DFT results

K2Pd2PaS4 (space group C2/m)
functional: r2SCAN meta-GGA
minimum Pd–S interatomic distance: 2.39 Å
minimum Pa–S interatomic distance: 2.66 Å
minimum K–S interatomic distance: 3.23 Å

LiBe6I13 (space group R-3)
functional: r2SCAN+rVV10
E_f: -0.63 eV/atom

NbO(AsO4) (space group Pnma)
functional: r2SCAN meta-GGA
cell volume per atom: 15.8 Å³/atom

Ra2SrTi3O9 (space group Cmm2)
functional: r2SCAN meta-GGA
E above hull: 17 meV per atom
cohesive energy E_c: 6.28 eV/atom
volumetric mass density: 6.94 g cm⁻³
formation energy with SOC: -3.327 eV/atom

AlOCl (space group Pca21), at 300 K
functional: r2SCAN+rVV10
3rd-order/2nd-order force ratio in percent for thermal displacements with classical statistics: 16
100 × τ_4ph⁻¹/τ_total⁻¹ for heat-carrying modes: 19
coherences' conductivity κ_C as a percentage of total lattice thermal conductivity: 3

AuNa2Ag (space group I-4m2)
functional: HSE06 hybrid DFT
remark: doubtful: the cell and its end members may not have kept one structure
alloy formation enthalpy from the I4/mmm parent compounds AuAg3 and AuNa3: -25.57 meV per atom

Ca2InIrO6 (space group P2_1/c)
functional: r2SCAN meta-GGA
bulk modulus: 162 GPa

Ta2NiPd6 (space group P4_2/mnm)
functional: r2SCAN meta-GGA
density of states at the Fermi level with spin-orbit coupling: 0.49 per eV per atom